Computed values

- antiperovskite Ti₃InN: PET-OMat-S (machine-learned potential) unit cell volume 74.31 Å³, number of formula units Z 1
- Li₂PdCu₉ (space group No. 164): PET-OMat-S (machine-learned potential) cell volume V (12 atoms) 146.8 Å³
- Cu₂AlGaO₄ (space group No. 166): GGA-PBEsol cell volume (hexagonal axes) 249.6 Å³, number of atoms in the cell 24, volume per atom 10.40 Å³
- Al₂Ga₂SbAs₃ (space group No. 6): GGA-PBEsol cell volume 193.9 Å³, number of atoms in the cell 8
- LaHf₅ (space group No. 189): r²SCAN unit cell volume 145.6 Å³, number of formula units Z 1
- YPdAg₄ (space group No. 216): vdW-DF2 unit-cell volume (Z = 4) 509.8 Å³
- CsRbAgNbS₄ (space group No. 15): r²SCAN+rVV10 cell volume V 969.6 Å³, number of formula units Z 4
- GaAl5PAs5 (space group P3m1): GFN1-xTB (tight binding) unit cell volume (Z = 1) 263.0 Å³, volume per atom 21.91 Å³
- Cs₂SbCl₆ (space group No. 164): r²SCAN volume of the unit cell 286.9 Å³, number of atoms in the cell 9, volume per atom 31.88 Å³
- FeAu₇ (space group No. 229): MACE-MPA-0 (machine-learned potential) cell volume (16 atoms) 284.0 Å³
- cubic SrHfO3 (space group Pm-3m): CHGNet 0.3.0 (machine-learned potential) volume of the unit cell (Z = 1) 71.18 Å³
- KPd₄Se₂ (space group No. 65): r²SCAN unit cell volume (Z = 2) 288.4 Å³, volume per atom 20.60 Å³
- AlInO₂ (space group No. 107): GGA-PBEsol unit cell volume 120.1 Å³, number of formula units Z 2
- Ag2Al (space group Pmmn): GGA-PBEsol unit cell volume (6 atoms) 97.84 Å³
- CdMg₅Se₆ (space group No. 156): mBEEF cell volume V 320.0 Å³, number of formula units Z 1, volume per atom 26.67 Å³
- Bi4O3(BO3)2 (space group P21/c): r²SCAN unit cell volume (60 atoms) 819.0 Å³
- In₈As₆Te₃ (space group No. 157): r²SCAN+rVV10 cell volume V (Z = 2) 1029 Å³, volume per atom 30.27 Å³
- SrLaC₄ (space group No. 12): r²SCAN volume of the unit cell (12 atoms) 214.4 Å³, volume per atom 17.87 Å³
- Mn₃Co₆Ge₂P (space group No. 164): r²SCAN unit cell volume (12 atoms) 135.2 Å³
- 8H-Ba₂CrTaO₆: r²SCAN+U cell volume V (40 atoms) 539.6 Å³
- NaSrHfBiO₆ (space group No. 216): r²SCAN unit cell volume (40 atoms) 555.1 Å³
- InYB₂N₄ (space group No. 25): GGA-PBE conventional cell volume 91.23 Å³, number of formula units Z 1, volume per atom 11.40 Å³
- thallium cadmium fluoride fluoroperovskite (space group No. 221): r²SCAN unit cell volume (5 atoms) 85.75 Å³, volume per atom 17.15 Å³
- RbAsH (space group No. 2): r²SCAN+D4 cell volume V 153.4 Å³, number of formula units Z 2